Simulation summary

PET-OMat-S (machine-learned potential) run on orthorhombic BiMgPb2Sb in Cmc21 finished: volume of the conventional unit cell (20 atoms) = 650.2 Å³
r²SCAN run on hexagonal BP in P63/mmc finished: volume of the conventional unit cell (Z = 2) = 41.19 Å³
r2SCAN+rVV10 run on NaLaAu2Sb2 in P-3m1 finished: volume of the conventional unit cell = 152.2 Å³, number of formula units Z = 1
r²SCAN run on monoclinic Nb9O40Sc10Ta in P2 finished: volume of the conventional unit cell = 698.4 Å³, number of atoms in the cell = 60
HSE06 run on orthorhombic CNVW3 in Imm2 finished: volume of the conventional unit cell = 139.0 Å³, number of formula units Z = 2
r2SCAN+U run on triclinic BaCl6Ni2 in P-1 finished: volume of the conventional unit cell = 1929 Å³, number of formula units Z = 8
PBEsol run on tetragonal O4Pb2Ti in I4/mmm finished: volume of the conventional unit cell = 193.5 Å³, number of atoms in the cell = 14
LAK run on Hf2CN in P4/nmm finished: volume of the conventional unit cell (Z = 2) = 97.80 Å³, volume per atom = 12.22 Å³
PBEsol run on Ca2Ge3 in C2/m finished: volume of the conventional unit cell (10 atoms) = 236.2 Å³, volume per atom = 23.62 Å³
PBEsol run on monoclinic Ge5N8Sn in Pm finished: volume of the conventional unit cell (14 atoms) = 182.3 Å³, volume per atom = 13.02 Å³
r²SCAN run on tetragonal MnPt4Sn3Sr2 in P-4m2 finished: volume of the conventional unit cell (Z = 1) = 226.1 Å³, volume per atom = 22.61 Å³
r2SCAN+D3(BJ)-ATM run on orthorhombic BiNb5 in Cmmm finished: volume of the conventional unit cell (Z = 2) = 225.7 Å³
r²SCAN run on B2 InY in Pm-3m finished: volume of the conventional unit cell (Z = 1) = 52.90 Å³
PBEsol run on MgGaAlSe2Te2 in C2 finished: volume of the conventional unit cell (Z = 2) = 395.2 Å³, volume per atom = 28.23 Å³
r²SCAN run on Ru3Ga in P63/mmc finished: volume of the conventional unit cell = 109.6 Å³, number of atoms in the cell = 8, volume per atom = 13.70 Å³
PBEsol+D3 run on trigonal I6Pb2Zn in P3m1 finished: volume of the conventional unit cell (Z = 1) = 313.8 Å³
HSE12s+SOC run on tetragonal HfIrSb in P-42m finished: volume of the conventional unit cell = 252.8 Å³, number of atoms in the cell = 12
r2SCAN+U+rVV10 run on cubic CrIn3O6 in Ia-3 finished: volume of the conventional unit cell = 975.2 Å³, number of atoms in the cell = 80, volume per atom = 12.19 Å³
PBEsol run on rhombohedral GaTe2Tl in R-3m finished: volume of the conventional unit cell (hexagonal axes, Z = 3) = 336.3 Å³
LDA run on orthorhombic NbReS2Te2 in Pmn21 finished: volume of the conventional unit cell = 249.8 Å³, number of formula units Z = 2, volume per atom = 20.82 Å³
r2SCAN+rVV10 run on C2H8AsNO6 in P21/c finished: volume of the conventional unit cell (Z = 4) = 631.4 Å³
r²SCAN run on tetragonal Ca5Pt3 in I4/mcm finished: volume of the conventional unit cell (Z = 4) = 807.4 Å³
rev-vdW-DF2 run on triclinic O6PdPtSe2 in P-1 finished: volume of the conventional unit cell = 151.7 Å³, number of formula units Z = 1
HSE06 run on triclinic MgNiO7P2 in P1 finished: volume of the conventional unit cell = 353.1 Å³, number of atoms in the cell = 33